ZnSc₂S₄ (space group Fd3̄m); rVV10; volume per atom: 21.0 Å³ per atom
NiP4O11 (space group P21/c); r2SCAN+U; effective density of states in the valence band at 300 K: 1.3e+21 per cm³; separation of the two highest valence bands in the VBM spin channel: 0.00 eV; depth of the opposite-spin valence-band top below the VBM: 0.27 eV
ordered CdSn₀.₅Si₀.₅As₂ (space group I4̄2m); r2SCAN+rVV10; Fermi-level DOS projected onto Cd 4d orbitals (per eV per Cd atom): 0.002; Fermi-level DOS projected onto Sn 5s orbitals (per eV per Sn atom): 0.001; Fermi-level DOS projected onto Sn 5p orbitals (per eV per Sn atom): 0.001; Fermi-level DOS projected onto Si 3p orbitals (per eV per Si atom): 0.001; Fermi-level DOS projected onto As 4s orbitals (per eV per As atom): 0.00; Fermi-level DOS projected onto As 4p orbitals (per eV per As atom): 0.026
Zr3MoN6 (space group Cmc21); r²SCAN; B_0: 189 GPa